First-principles data

At the LDA (VWN) level, InNiSn intermetallic (space group F-43m) shows a density of states within about 0.2 eV of the Fermi energy of 0.391 states/eV per atom and a mean magnitude of the group velocity on the Fermi surface of 8.838 10⁵ m/s.